DFT results

r2SCAN gives Sc₆CrSb₂ [P6̄2m] a shear modulus of elasticity of 47.1 GPa, a modulus of elasticity of 115 GPa, a Poisson's ratio ν of 0.22, a density of 4.54 g/cm³, an inverse volume compressibility of 68.8 GPa and a universal anisotropic index of 0.11. r2SCAN gives SrPtZn₂ [R3m] a reflectance at 450 nm of 46 %, a reflectance at 550 nm of 61 %, a reflectance at 633 nm of 65 % and a reflectance at 650 nm of 65 %. AM05 predicts that a neutral Zr-on-Al antisite defect in Zr₃Au₂Al [I4₁/amd] (relative to the pure elements, supercell of 48 atoms) (remark: doubtful: it includes the strain energy of another functional's geometry) has a defect formation energy of 1.45 eV. r²SCAN+rVV10 predicts that the Ag(100)/ML MoSSe (S side down) junction has a Wad (unrelaxed) of 0.801 J/m^2, an interlayer spacing at the contact of 2.57 angstrom and a contact work function of 4.36 eV. MS-PBEl predicts that RhRu [Pm3̄m] (remark: doubtful) has a formation energy from the elements of 0.55 eV/atom. r2SCAN gives SrCo₂Ga₉ [P6/mmm] an imaginary dielectric function ε2 (interband only) at 3 eV of 22 and an imaginary dielectric function ε2 (interband only) at 5 eV of 8.7. TM predicts that Ca₂YO₃ [P3̄m1] has a cell volume per atom of 13.8 Å3/atom. r²SCAN+rVV10 with HSE06 band edges predicts that cubic ZnGa₂O₄(111) deposited on monoclinic ScAl₃N₄(010) [wurtzite (11-20)] has a hole barrier from ZnGa₂O₄ into ScAl₃N₄ of -1.27 eV and an electron barrier from ScAl₃N₄ into ZnGa₂O₄ of -1.89 eV. r2SCAN predicts that La₂Ag₂Al₃ [Cmcm] has a lanthanum 5d occupation number per atom of 2.2, a normalized first moment of the occupied La 5d projected density of states about EF of -1.74 eV, a lanthanum 4f occupation number per atom of 0.1, a normalized first moment of the occupied La 4f projected density of states about EF of -1.35 eV, a silver 4d occupation number per atom of 9.7 and a normalized first moment of the occupied Ag 4d projected density of states about EF of -5.06 eV. r2SCAN gives Sc2HfN3 [I4/mmm] (remark: without LO-TO splitting) a highest optical phonon frequency at Γ of 591 cm^-1. r2SCAN predicts that YMg15 [P-6m2] has a real relative permittivity (n² − k²) at 633 nm of -25 and an imaginary part of the dielectric constant at a wavelength of 633 nm of 13. HSE06 + SOC gives CB electrons in SrBi₂F₈ [C2/m] a Seebeck coefficient α for a doping density of 1e+18/cm³ at 600 K of -784 uV/K, a Seebeck coefficient α for a doping density of 1e+19/cm³ at 600 K of -586 uV/K, a Seebeck coefficient α for a doping density of 1e+20/cm³ at 600 K of -387 uV/K and a Seebeck coefficient α for a doping density of 1e+21/cm³ at 600 K of -188 uV/K. r2SCAN gives Ta₃VW₂ [P4/mmm] a shortest Ta–W distance of 2.77 angstrom and a shortest Ta–V distance of 2.79 angstrom. SevenNet-0 (machine-learned potential) gives ErZrBi [P4/nmm] (at 4.5 GPa) a cell volume per atom of 25.1 Å3/atom. r²SCAN+rVV10 with HSE06 band edges predicts that a H interstitial defect in Ca₂Bi₂Se₅ [P3̄m1] has a (+1/-1) CTL above the VBM of 1.06 eV and a (+1/-1) CTL below the CBM of 0.38 eV. PBEsol gives In2GaBBi2Sb2 [Pmm2] a softest optical mode frequency at q = 0 (negative if unstable) of 30.40 cm^-1.